Simulation summary

compound & symmetry & case & method & calculated electronic band gap [eV] \\
\hline
MgIn15Bi4 & #123 & - & r2SCAN+rVV10 & 0.00 \\
Ba4RhO & #63 & - & r2SCAN & 0.00 \\
ZnHg4S2Se3 & #119 & - & PBEsol & 0.00 \\
Ca2ZnO3 & #164 & on the lattice of Ca2CdO3 & LC-ωPBE & 9.43 \\
CaNiPdGeSi & #28 & 2 + 2 superlattice & HSE06 & 0.00 \\
Sc4AgZn & P4/mmm & (110) surface, 6.9 Å film & HSEsol & 0.00 \\
BaMgS2 & #122 & - & r2SCANh & 3.94 \\
SrInNbO5 & #15 & - & HSE06 & 4.18 \\
Mg2BeCd2HgS6 & #6 & - & PBE0 & 3.38 \\
ZnNiMoO(PO4)2 & #62 & - & HSE06 & 2.01 \\
Na3WO3F3 & #146 & -1.2% uniaxial strain along [0001] & HSE06 & 6.19 \\
Ca6W2N6O & R-3 & at 6 GPa & HSE06 & 2.01 \\